Simulation summary

AgCuMn2Sb2 in P-4m2 / MACE-MPA-0 (machine-learned potential) / volume of the conventional unit cell (6 atoms): 112.3 Å³ / volume per atom: 18.72 Å³
MAB phase Mn2AlB2 in Cmmm / DFT-r2SCAN / volume of the unit cell (Z = 2): 95.90 Å³ / volume per atom: 9.590 Å³
InAlTeS2 in Cm / rVV10 / unit cell volume: 540.7 Å³ / number of formula units Z: 4
HfPt8 in I4/mmm / SevenNet-0 (machine-learned potential) / unit cell volume: 287.9 Å³ / number of atoms in the cell: 18 / volume per atom: 16.00 Å³
PbCdF4 in I41/amd / DFT-r2SCAN / unit cell volume (24 atoms): 360.2 Å³ / volume per atom: 15.01 Å³
La3Ir in Pnma / r2SCAN+D3(BJ) / cell volume: 489.8 Å³ / number of formula units Z: 4
Sr3Fe9O16 in Cm / DFT-r2SCAN / unit cell volume (56 atoms): 721.8 Å³
AgNbSe3 in Cmcm / DFT-PBEsol / cell volume V (Z = 4): 408.6 Å³
FeV3P4 in Pm / PET-OMat-S (machine-learned potential) / unit cell volume (8 atoms): 103.9 Å³
ZrNbIr10 in C2/m / MACE-MPA-0 (machine-learned potential) / cell volume (Z = 2): 363.6 Å³
Rb2Cu2Cl3Br3 in Cm / PET-OMat-S (machine-learned potential) / volume of the conventional unit cell: 584.7 Å³ / number of atoms in the cell: 20
BaSr2Be6Al3As9 in P63 / DFT-r2SCAN / unit cell volume (42 atoms): 866.0 Å³ / volume per atom: 20.62 Å³
CsSiPTe in C2 / r2SCAN+rVV10 / cell volume (Z = 4): 551.0 Å³
CsRb3F4 in Pm-3m / DFT-PBEsol / unit cell volume: 186.6 Å³ / number of formula units Z: 1
In2B2P3Sb in Cmm2 / DFT-PBE / unit-cell volume (Z = 2): 322.8 Å³
BaGdCuTe3 in Cmcm / r2SCAN+rVV10 / conventional cell volume (24 atoms): 748.8 Å³